Simulation summary

Q: What does HSE06 give for hexagonal BaHfSi₃O₉ in No. 188?
A: The calculated band gap is 6.48 eV.